Pb3(BO3)2 (C2/m) by r²SCAN+rVV10 -> volume of the unit cell 325.8 Å³, number of atoms in the cell 22
Hf₂Zr₂CN₃ (R3m, #160) by PET-OMAD-S (machine-learned potential) -> unit cell volume (hexagonal axes) 283.4 Å³, number of formula units Z 3
Sc2BiNiO6 (R3) by GGA-PBEsol -> unit cell volume (hexagonal axes, Z = 3) 349.1 Å³
LaAg₂GaS₄ (I4̄2m, #121) by HSE06 hybrid DFT -> unit cell volume (Z = 2) 348.3 Å³, volume per atom 21.77 Å³
SrBa2PbTeSe3 (Pm) by DFT-LDA -> cell volume 261.1 Å³, number of formula units Z 1
o-LuFeO₃ by AM05 -> unit-cell volume 215.0 Å³, number of formula units Z 4
K₃O₄F (I4/mmm, #139) by GGA-PBEsol -> unit-cell volume 272.6 Å³, number of atoms in the cell 16
TaVMo (Imma, #74) by r2SCAN meta-GGA -> cell volume V (12 atoms) 191.0 Å³